Q: What does r²SCAN give for Hf2NiSn (P21/m)?
A: The worst-axis resistivity scaling figure of merit ρ0 × λ is 27.8 ×10⁻¹⁶ Ω m².

Q: What does r²SCAN give for MnCu2Zn6 (C2/m)?
A: The worst-axis resistivity scaling figure of merit ρ0 × λ is 17.8 ×10⁻¹⁶ Ω m².

Q: What does r2SCAN+rVV10 give for monoclinic In5Te6 (C2/m)?
A: The worst-axis resistivity scaling figure of merit ρ0 × λ is 30.5 ×10⁻¹⁶ Ω m².

Task: estimate the r²SCAN result for orthorhombic GaNi4Y (Cmmm).
Answer: worst-axis resistivity scaling figure of merit ρ0 × λ 15.8 ×10⁻¹⁶ Ω m²

Q: What does r²SCAN give for orthorhombic MgPd2Sr2 (Fdd2)?
A: The worst-axis resistivity scaling figure of merit ρ0 × λ is 29.2 ×10⁻¹⁶ Ω m².

Q: What does r²SCAN give for rhombohedral Ni15Y2Zn2 (R-3m)?
A: The worst-axis resistivity scaling figure of merit ρ0 × λ is 15.8 ×10⁻¹⁶ Ω m² and the transport spin polarisation is 50 %.

Q: What does r²SCAN give for Sr3Ni4Ir2 (C2/m)?
A: The worst-axis resistivity scaling figure of merit ρ0 × λ is 192 ×10⁻¹⁶ Ω m².

Q: What does r2SCAN+rVV10 give for MnVTe4 (P2/m)?
A: The worst-axis resistivity scaling figure of merit ρ0 × λ is 44.1 ×10⁻¹⁶ Ω m² and the transport spin polarisation is -20 %.

Task: estimate the r²SCAN result for rhombohedral Co3Mn3Si2 (R3m).
Answer: worst-axis resistivity scaling figure of merit ρ0 × λ 41.8 ×10⁻¹⁶ Ω m² and transport spin polarisation 100 %

Q: What does r²SCAN give for orthorhombic C4Dy4Ni13 (Cmmm)?
A: The worst-axis resistivity scaling figure of merit ρ0 × λ is 29.8 ×10⁻¹⁶ Ω m².

Task: estimate the r²SCAN result for orthorhombic Rh3VZn2 (Cmmm).
Answer: worst-axis resistivity scaling figure of merit ρ0 × λ 45.6 ×10⁻¹⁶ Ω m²

Q: What does r²SCAN give for monoclinic As4Hf2Ni2Pd2Ti (Pm)?
A: The worst-axis resistivity scaling figure of merit ρ0 × λ is 290 ×10⁻¹⁶ Ω m².

Task: estimate the r²SCAN result for CaZrIr2Al (I-4m2).
Answer: worst-axis resistivity scaling figure of merit ρ0 × λ 21.2 ×10⁻¹⁶ Ω m²

Q: What does r²SCAN give for Ca6CuIn3 (P21/m)?
A: The worst-axis resistivity scaling figure of merit ρ0 × λ is 99.2 ×10⁻¹⁶ Ω m².

Q: What does r²SCAN give for rhombohedral Ca2Mg4Zn (R-3m)?
A: The worst-axis resistivity scaling figure of merit ρ0 × λ is 19.4 ×10⁻¹⁶ Ω m².

Q: What does r²SCAN give for monoclinic Co2NZr6 (P2_1/c)?
A: The worst-axis resistivity scaling figure of merit ρ0 × λ is 38.0 ×10⁻¹⁶ Ω m².

Task: estimate the r²SCAN result for orthorhombic Ga4In2Sn (Cmmm).
Answer: worst-axis resistivity scaling figure of merit ρ0 × λ 11.0 ×10⁻¹⁶ Ω m²

Q: What does r²SCAN give for tetragonal RuSb2Sc (P4/nmm)?
A: The worst-axis resistivity scaling figure of merit ρ0 × λ is 31.7 ×10⁻¹⁶ Ω m².

Task: estimate the r²SCAN result for tetragonal PtS4Y5 (I4/mmm).
Answer: worst-axis resistivity scaling figure of merit ρ0 × λ 23.4 ×10⁻¹⁶ Ω m²

Task: estimate the r²SCAN result for orthorhombic ordered Sr0.5Ca0.5PdSn2 (Amm2).
Answer: worst-axis resistivity scaling figure of merit ρ0 × λ 20.8 ×10⁻¹⁶ Ω m²

Q: What does r²SCAN give for orthorhombic Mo5PdTa6 (Immm)?
A: The worst-axis resistivity scaling figure of merit ρ0 × λ is 15.8 ×10⁻¹⁶ Ω m².

Task: estimate the r²SCAN result for rhombohedral Ag3Pd3Se8 (R-3m).
Answer: worst-axis resistivity scaling figure of merit ρ0 × λ 26.7 ×10⁻¹⁶ Ω m²

Q: What does r²SCAN give for hexagonal SSe3Ti3 (P6_3/m)?
A: The worst-axis resistivity scaling figure of merit ρ0 × λ is 63.6 ×10⁻¹⁶ Ω m².

Q: What does r²SCAN give for Ti3Mn2Ir (P4/mmm)?
A: The worst-axis resistivity scaling figure of merit ρ0 × λ is 23.2 ×10⁻¹⁶ Ω m² and the transport spin polarisation is -22 %.

Task: estimate the r²SCAN result for Ca2Ni2Sn (C2/c).
Answer: worst-axis resistivity scaling figure of merit ρ0 × λ 27.9 ×10⁻¹⁶ Ω m²

Q: What does r2SCAN+rVV10 give for Y8CAs3Te4 (R-3m)?
A: The worst-axis resistivity scaling figure of merit ρ0 × λ is 40.4 ×10⁻¹⁶ Ω m².

Q: What does r²SCAN give for monoclinic CGe2La2Mo2 (C2/m)?
A: The worst-axis resistivity scaling figure of merit ρ0 × λ is 46.9 ×10⁻¹⁶ Ω m².

Task: estimate the r²SCAN result for monoclinic Au6Ba2BiPt (C2/m).
Answer: worst-axis resistivity scaling figure of merit ρ0 × λ 43.7 ×10⁻¹⁶ Ω m²

Q: What does r²SCAN give for Zr11Pt4Zn9 (Cmmm)?
A: The worst-axis resistivity scaling figure of merit ρ0 × λ is 50.3 ×10⁻¹⁶ Ω m² and the transport spin polarisation is 10 %.

Q: What does r²SCAN give for orthorhombic CoMg2P2Ru (Ibam)?
A: The worst-axis resistivity scaling figure of merit ρ0 × λ is 27.3 ×10⁻¹⁶ Ω m².

Q: What does r²SCAN give for tetragonal AgAs2Nd (P4/nmm)?
A: The worst-axis resistivity scaling figure of merit ρ0 × λ is 473 ×10⁻¹⁶ Ω m².

Task: estimate the r²SCAN result for hexagonal niobium digermanide (P6_222).
Answer: worst-axis resistivity scaling figure of merit ρ0 × λ 18.1 ×10⁻¹⁶ Ω m²